Simulation summary

AuCaCd3 (I4mm)
functional: PET-OMat-S (machine-learned potential)
formation energy per atom: -0.36 eV/atom

InS (Pnnm), -1.5% uniaxial strain along [100]
functional: DD-RSH-CAM
calculated E_g: 2.48 eV
measured: unstrained InS (β, orthorhombic, Pnnm): band gap = 2.07 eV (indirect)

C8H11NO7 (P-1), (0 1 -1) facet, outermost layer H, subsurface O, half a plane of H, half a plane of H, H, NHO, H2O and H3O
functional: r²SCAN+rVV10
azimuthally averaged tensile surface stress: -0.1 N/m

MgN2Ti3 (P63/mmc)
functional: PET-MAD-S 1.6 (machine-learned potential)
C44: 67.52 GPa
ν (Hill average): 0.252
polycrystalline longitudinal sound velocity: 7.778 km s⁻¹
isotropic aggregate V_S: 4.479 km s⁻¹
Debye temperature from elastic constants: 633.8 K

GeIrMn (P-62m)
functional: DFT-r2SCAN
bulk elastic modulus: 178 GPa

Ta2Se3(10-1) [P21/m]/osmium diantimonide (101) [Pnnm] junction
functional: r²SCAN+rVV10
remark: this method failed a lab check: work of separation
interfacial work of separation: 0.77 J/m2

BaYCu2Pb2 (P-3m1)
functional: revTPSS
formation energy per atom: -0.35 eV/atom

AuFe2Pd9 (P4/mmm)
functional: DFT-r2SCAN
Fermi-level DOS including spin-orbit effects: 0.66 per eV per atom

CrSb8W3 (P422)
functional: MACE-MPA-0 (machine-learned potential)
remark: not the ground state
formation energy per atom: 0.27 eV/atom

B2GaP2Sb (P3m1)
functional: DFT-r2SCAN
reciprocal of the direction-averaged inverse hole effective mass: 0.230 m_e

Ni3S8Ta2 (Pbam)
functional: r²SCAN+rVV10
formation energy per atom: -0.88 eV/atom

AsP2Sr (C2/m)
functional: DFT-r2SCAN
avg. Bader vol. (Sr): 19.2 Å3
avg. Bader vol. (As): 22.4 Å3
avg. Bader vol. (P): 25.9 Å3

Cl12RhSc7 (R-3)
functional: DFT-r2SCAN
avg. Bader vol. (Sc): 11.1 Å3
avg. Bader vol. (Rh): 30.5 Å3
avg. Bader vol. (Cl): 30.1 Å3

CCoGaLa2 (P4/mmm)
functional: DFT-r2SCAN
zz component of the La electric-field-gradient tensor in its principal axis system: -26.1 ×10²¹ V/m²
La quadrupolar asymmetry parameter η_Q: 0.26
magnitude of the La quadrupole coupling constant: 130 MHz
max. NQR freq. (La): 27.6 MHz
zz component of the Co electric-field-gradient tensor in its principal axis system: -12.8 ×10²¹ V/m²
Co quadrupolar asymmetry parameter η_Q: 0.00

TaNb4Ga3 (I4/mcm)
functional: DFT-r2SCAN
bulk elastic modulus: 179 GPa

barium hexafluorostannate (BaSnF6) (R-3), substitutional O on the F site
functional: DFT-HSE06
(2+/+) defect level above the top of the valence band: 1.15 eV
(2+/+) defect level below the bottom of the conduction band: 6.70 eV
(+/0) defect level above the top of the valence band: 1.99 eV
donor ionization energy (+/0): 5.85 eV
acceptor ionization energy (0/-): 4.59 eV
(0/-) defect level below the bottom of the conduction band: 3.26 eV

AgScSe2 (P-3m1)
functional: r²SCAN + SOC
remark: The undoped crystal's own electrons and holes change the coefficient by 10 μV/K or more up to 10¹⁸ per cm³ at 900 K, and the second set's often at heavier doping and lower temperature too. Those values hang on the gap, and on giving electrons and holes the same relaxation time. r2SCAN usually makes a gap too narrow. HSE06 gives these bands a gap of 1.38 eV
a-axis Seebeck coefficient α_a (undoped, T = 600 K): 175 uV/K
a-axis Seebeck coefficient α_a (undoped, T = 900 K): 88 uV/K
c-axis Seebeck coefficient α_c (undoped, T = 600 K): 245 uV/K
c-axis Seebeck coefficient α_c (undoped, T = 900 K): 342 uV/K

IrLa6O12 (R-3), at 600 K
functional: DFT-r2SCAN
lattice contribution to the thermal conductivity along a within one grain of size 100 nm: 1.8 W/(m·K)
phonon thermal conductivity in the b direction inside one 100 nm grain: 1.8 W/(m·K)
κ_L along c in a single 100 nm grain: 2.0 W/(m·K)

BaCuScTe3 (Cmcm), holes
functional: r²SCAN + SOC
remark: The undoped crystal's own electrons and holes change the coefficient by 10 μV/K or more up to 10¹⁹ per cm³ at 600 K and up to 10¹⁹ at 900 K, and the second set's often at heavier doping and lower temperature too. Those values hang on the gap, and on giving electrons and holes the same relaxation time. r2SCAN usually makes a gap too narrow. HSE06 gives these bands a gap of 0.60 eV
Seebeck coefficient S at T = 300 K and doping concentration 1e+18 cm⁻³: 347 uV/K
Seebeck coefficient S at T = 300 K and doping concentration 1e+19 cm⁻³: 169 uV/K
Seebeck coefficient S at T = 300 K and doping concentration 1e+20 cm⁻³: 67 uV/K
Seebeck coefficient S at T = 300 K and doping concentration 1e+21 cm⁻³: 20 uV/K

Ba7O48ScTa16 (P-31m)
functional: r²SCANh
V/N: 15.2 Å³ per atom

PtRh2Ti3 (Cmmm), (1 3 1) facet, outermost layer PtRh2Ti3, subsurface PtRh2Ti3
functional: DFT-r2SCAN
Ti magnetic moment (topmost sites, within atomic spheres): 0.29 μB

Cd3Te4Zn (P-43m), Te self-interstitial
functional: DFT-HSE06
zero-phonon line for electron capture in charge state +1: 1.36 eV
Franck–Condon shift for electron capture at charge +1: 0.18 eV
average phonon energy for electron capture in charge state +1: 17 meV
lower limit of the Huang-Rhys parameter for electron capture at q = +1: 10.5
classical barrier height E_b for radiationless electron capture at defect charge +1: 1.91 eV
free-to-bound emission peak (radiative electron capture, initial q = +1): 1.18 eV

LaNdMn2As2Te2 (P21/m)
functional: r²SCAN+rVV10
formation energy per atom: -1.23 eV/atom

B5F3O7Pb (Cmc21)
functional: r²SCAN shifted to the HSE06 gap
real part of the refractive index for E ∥ a at 589 nm: 1.67
refractive index at 589 nm for light polarized along b: 1.58
RI at 589 nm (along c): 1.65